compound & symmetry & method & remark & result & experimental value \\
\hline
Si2H3 & Cmce & DFT-PBE & - & computed smallest valence-to-conduction band separation at the same k-point 1.23 eV & - \\
ScCrO3 & Pnma & DFT (r2SCAN) & - & computed smallest valence-to-conduction band separation at the same k-point 2.44 eV & - \\
Zn2I3Cl & P2221 & hybrid DFT (HSE06) & - & computed smallest valence-to-conduction band separation at the same k-point 4.23 eV & - \\
bismuth chloride Bi2Cl & Pnma & HSEsol & - & computed smallest valence-to-conduction band separation at the same k-point 0.51 eV; computed band gap with SOC 0.00 eV; density 7.42 g/cm³; decomposition energy (negative if stable) 54 meV atom⁻¹ & - \\
sodium cerate (Na2CeO3) & C2/m & hybrid DFT (HSE06) & - & computed smallest valence-to-conduction band separation at the same k-point 4.34 eV & - \\
calcium zinc phosphide CaZn2P2 & P-3m1 & DFT-PBE & - & computed smallest valence-to-conduction band separation at the same k-point 0.99 eV & - \\
TlP2N3F2 & Fdd2 & hybrid DFT (HSE06) & - & computed smallest valence-to-conduction band separation at the same k-point 5.39 eV & - \\
ilmenite-type zinc metatitanate & R-3 & hybrid DFT (HSE06) & - & computed smallest valence-to-conduction band separation at the same k-point 4.79 eV & band gap 3.06 eV \\
yttrium silver telluride YAgTe2 & P212121 & hybrid DFT (HSE06) & - & computed smallest valence-to-conduction band separation at the same k-point 1.30 eV & - \\
potassium samarium copper selenide KSm2CuSe4 & Cmcm & hybrid DFT (HSE06) & 4f levels left out & computed smallest valence-to-conduction band separation at the same k-point 1.83 eV & - \\
silver zinc indium selenide AgZnInSe3 & Cm & hybrid DFT (HSE06) & - & computed smallest valence-to-conduction band separation at the same k-point 0.95 eV & - \\
barium lanthanum oxide BaLa2O4 & P63/mmc & hybrid DFT (HSE06) & - & computed smallest valence-to-conduction band separation at the same k-point 4.75 eV & - \\
sulvanite-type Cu3NbTe4 & P-43m & hybrid DFT (HSE06) & - & computed smallest valence-to-conduction band separation at the same k-point 2.08 eV; density 6.04 g/cm³; decomposition energy (negative if stable) -102 meV atom⁻¹ & - \\
PbS3 & P-421m & hybrid DFT (HSE06) & - & computed smallest valence-to-conduction band separation at the same k-point 1.54 eV; computed band gap with SOC 0.78 eV & - \\
sodium silver tantalum selenide Na2AgTaSe4 & P-42m & hybrid DFT (HSE06) & - & computed smallest valence-to-conduction band separation at the same k-point 3.05 eV & - \\
calcium ruthenium hydride Ca2RuH6 & Fm-3m & DFT-PBE & - & computed smallest valence-to-conduction band separation at the same k-point 2.41 eV & - \\
potassium indium telluride KInTe2 & I4/mcm & hybrid DFT (HSE06) & - & computed smallest valence-to-conduction band separation at the same k-point 1.99 eV & - \\
Na3Li5Fe4O12 & C2 & r2SCAN+U & - & computed smallest valence-to-conduction band separation at the same k-point 1.55 eV & - \\
half-Heusler LiMgP & F-43m & hybrid DFT (HSE06) & - & computed smallest valence-to-conduction band separation at the same k-point 3.30 eV & - \\
Li4CaCdO4 & P-3m1 & hybrid DFT (HSE06) & - & computed smallest valence-to-conduction band separation at the same k-point 4.33 eV & - \\
KSbBr4 & P2/c & hybrid DFT (HSE06) & - & computed smallest valence-to-conduction band separation at the same k-point 3.72 eV & - \\
Na4CdS3 & Imm2 & DFT (r2SCAN) & - & computed smallest valence-to-conduction band separation at the same k-point 2.50 eV & - \\
CH3SI & P21 & rev-vdW-DF2 & - & computed smallest valence-to-conduction band separation at the same k-point 1.55 eV & - \\
silver gold oxide AgAuO3 & Cc & hybrid DFT (HSE06) & - & computed smallest valence-to-conduction band separation at the same k-point 2.11 eV; computed band gap with SOC 1.78 eV & - \\